DFT results

Within DFT (PBEsol), GeHfO3 (R3m, rhombohedral) is found to have a long-wavelength refractive index n_∞ averaged over polarisation directions of 2.220 and an optical birefringence (extraordinary minus ordinary) of -0.089.